Simulation summary

Crystal; Symmetry; System; Functional; Remark; Result
PtMoTe4; C2/m; -; r²SCAN+rVV10; -; mean density of states in a window of roughly ±0.2 eV centred on EF 0.448 states/eV per atom
Ga3Ni2La; Cmcm, #63; -; DFT-r2SCAN; -; ρλ product along the least favorable axis 21.7 ×10⁻¹⁶ Ω m²
ordered Hf0.5Ti0.5O2; P2/c, #13; F_O center, Wyckoff site 4g, x = 0.24, y = 0.08, z = 0.59, growth conditions minimizing the defect's E_form; r²SCAN with HSE06 band edges; further charges may be stable; "charge-state +1 formation energy (EF at the VB maximum) -3.54 eV; charge-state 0 formation energy (EF at the VB maximum) 0.32 eV"
Zn2GeBr6; C2/c, #15; -; r²SCAN+rVV10; -; "energy above hull (E_hull) 39 meV atom⁻¹; crystal binding energy relative to isolated atoms 2.64 eV atom⁻¹; mass density 4.29 g/cm3"
V2CaK3O8; C2/m, #12; -; DFT-r2SCAN; -; "dNN(V–O) 1.69 Å; dNN(Ca–O) 2.31 Å; dNN(K–O) 2.59 Å"
MoGd2O6; I-42m, #121; -; DFT-r2SCAN; -; "band-gap shift per unit pressure -13.2 meV/GPa; calculated band gap volume deformation potential 1.66 eV; calculated logarithmic volume derivative of the minimum direct bandgap 1.98 eV; fractional change in magnetic moment per fractional change in volume 0.02; inverse volume compressibility 126 GPa"
Dy2SrS4; Pnma, #62; -; DFT-r2SCAN; -; "1D u_rms(Sr) at 0 K 0.045 Å; 1D u_rms(Dy) at 0 K 0.035 Å; 1D u_rms(S) at 0 K 0.052 Å"
RuMgLa2Sr; P4/mmm, #123; -; DFT-r2SCAN; -; "mean net atomic charge of Sr from Bader analysis 0.92 e; mean net atomic charge of La from Bader analysis 0.68 e; mean net atomic charge of Mg from Bader analysis 0.80 e; mean net atomic charge of Ru from Bader analysis -2.94 e"
kyanite (Al2SiO5); -; -; DFT-r2SCAN; -; lattice thermal conductivity along the most conductive direction at 600 K (BTE, r2SCAN) 12.25 W/(m K)
AgRu2Mo; P4/mmm, #123; -; DFT-PBEsol; -; E_f 0.32 eV atom⁻¹
a-Hf0.78Si0.22O0.8N0.8; -; -; r²SCAN+rVV10; a learned potential made the glass; ρ 8.55 g/cm3
perovskite AlTi3N(110); -; top layer half a plane of Ti, then TiAlN; DFT-r2SCAN; -; WF 2.90 eV
Eu2Si5N8; Pmn2_1, #31; -; DFT-r2SCAN; has imaginary modes; "most imaginary phonon frequency -19 1/cm; ω_max 1156 1/cm; maximum ωLO(Γ) 1156 1/cm"
NpCs2Cl4F2; C2/m, #12; -; r²SCAN+rVV10; -; volume magnetization μ0M 0.13 T
Zn5STe4; R3m; +1.12% shear strain between [11-20] and [0001]; DFT-PBEsol; without LO-TO splitting; highest-frequency Γ mode without LO–TO splitting 304 1/cm
AgCd2GaSe2S2; Fmm2; -; DFT (LDA); -; incompressibility 65 GPa
SnZnRb2; Cmcm, #63; -; DFT-r2SCAN; -; "energy above hull (E_hull) 0.0 meV atom⁻¹; crystal binding energy relative to isolated atoms 1.79 eV atom⁻¹; mass density 3.73 g/cm3; formation energy per atom including spin-orbit coupling -0.235 eV atom⁻¹"
ordered Hf0.5Zr0.5O2; Pc, #7; V_Hf center, alloy with ordered site occupancy; DFT-HSE06; "v_Hf(0) can rearrange into a lower defect; the host may rearrange around v_Hf(0); the host may rearrange around v_Hf(-1); v_Hf can rearrange into a lower defect"; "acceptor level (-/0) above Ev 1.56 eV; acceptor level (-/0) below Ec 4.02 eV"
BaBiO4B; Pnma, #62; at T = 300 K; DFT-r2SCAN; -; "lattice heat conductivity 2.4 W/(m K); lattice thermal conductivity without isotope scattering 2.5 W/(m K); phonon thermal conductivity for a grain size of 100 nm 1.9 W/(m K); phonon thermal diffusivity Dph 1.2 mm²/s; volumetric heat capacity at constant volume 1.96 MJ/(m³ K); anharmonic phonon linewidth as a percentage of phonon frequency (weighted by heat capacity) 2.8"
Ba3ZnB5O10(PO4); Pmn21; -; DFT-r2SCAN; -; incompressibility 81 GPa
AlZnAu2Y; I-4m2, #119; -; DFT-r2SCAN; -; "principal component of the electric field gradient at the yttrium site 6.87 ×10²¹ V/m²; Y-site field-gradient asymmetry parameter 0.00; principal component of the electric field gradient at the zinc site -2.59 ×10²¹ V/m²; Zn-site field-gradient asymmetry parameter 0.00; unsigned quadrupole coupling constant (QCC) of Zn 7.65 MHz; highest-frequency Zn NQR line 2.29 MHz"
CrP5O15; P2_1/m, #11; -; r²SCAN+U+rVV10; -; calculated band gap Eg 0.64 eV
Ag2Cu; I4/mmm; -; DFT-PBEsol; -; volume 14.9 A^3/atom
Ti2ZrZn; P4mm; -; MACE-MPA-0 (machine-learned potential); -; "modulus of rigidity (Hill average) 35.93 GPa; aggregate Young's modulus Y (VRH) 96.29 GPa; c11 150.9 GPa; c12 54.80 GPa; c13 94.07 GPa; c33 113.7 GPa"
InZr3S; Cmcm, #63; -; DFT-r2SCAN; -; average interband ε₂ between 800 and 2500 nm 30
Ag2Ba3Te4; C2/m, #12; -; r²SCAN+rVV10; -; "Te 5p orbital occupancy per atom 5.3; barycentre of the filled part of the Te 5p band referenced to the valence band edge Ev -1.66 eV"
Tl5US5; C2/m; -; r²SCAN+rVV10 shifted to the HSE06 gap; -; "calculated absorption threshold measured from the band-gap energy 0.30 eV; lowest photon energy with direct absorption coefficient α_dir ≥ 10 μm⁻¹ 2.60 eV; absorption coefficient at 589 nm from direct transitions 0.0063 per μm; theoretical maximum power conversion efficiency of a 0.5 μm thick solar cell from direct absorption 14.2 %"
BaCu2O2; I41/amd; +4.5% shear strain between [001] and [100]; r²SCAN+D3(BJ); -; "wavenumber of the lowest-lying optical phonon at the Brillouin zone centre (negative if imaginary) 48.23 1/cm; mean high-frequency relative permittivity 5.612; static refractive index n(0) averaged over directions 2.369"
PdOsZr2Sb2; I-42d, #122; -; DFT-r2SCAN; -; "unsigned quadrupole coupling constant (QCC) of Sb 40.3 MHz; highest-frequency Sb NQR line 10.9 MHz"
ZnCd2Li6Si3Se12; I-4, #82; -; r²SCAN+rVV10; -; volume 23.4 A^3/atom
HfFeF6; Immm, #71; -; r²SCAN+U; -; "hole effective mass along the c axis 21 mₑ; hole effective mass along [100] 45 mₑ; effective hole mass parallel to b 47 mₑ"
Au3ZrTe4; P-43m; -; r²SCAN+rVV10; -; "dNN(Au–Te) 2.73 Å; dNN(Zr–Te) 2.85 Å"